Task: estimate the DFT (r2SCAN) result for InGaTe<sub>2</sub> (Cm, #8).
Answer: unit cell volume 517.1 Å³ and number of formula units Z 4

Task: estimate the DFT (PBEsol) result for Ba<sub>2</sub>Cu<sub>2</sub>TeSe<sub>2</sub> (P-1, #2) (remark: doubtful: it relaxed to a cell whose proportions differ from the given one's by over 8%).
Answer: volume of the conventional unit cell 194.0 Å³ and number of formula units Z 1

Q: What does PET-MAD-S 1.6+D3(BJ) (machine-learned potential) give for Sn5GeN8 (Pm)?
A: The unit-cell volume (14 atoms) is 219.3 Å³ and the volume per atom is 15.67 Å³.

Task: estimate the hybrid DFT (HSE06) result for BeMg<sub>2</sub>SSe<sub>2</sub> (Imm2, #44).
Answer: conventional cell volume (Z = 2) 260.8 Å³

Task: estimate the DFT (r2SCAN) result for Be<sub>6</sub>C<sub>2</sub>O<sub>3</sub> (R-3c, #167).
Answer: volume of the unit cell (hexagonal axes) 908.2 Å³ and number of atoms in the cell 66

Q: What does DFT (LDA) give for MgY<sub>2</sub>GaO (P4/mmm, #123)?
A: The unit cell volume (Z = 1) is 90.66 Å³.

Q: What does DFT (r2SCAN) give for BaPbAl<sub>4</sub>O<sub>2</sub>(BO<sub>3</sub>)<sub>4</sub> (P-1, #2)?
A: The unit cell volume is 608.6 Å³, the number of formula units Z is 2 and the volume per atom is 12.68 Å³.

Task: estimate the vdW-DF3-opt2 result for hafnium pentatelluride (HfTe<sub>5</sub>) (P2<sub>1</sub>/m, #11).
Answer: conventional cell volume 437.3 Å³, number of formula units Z 2 and volume per atom 36.44 Å³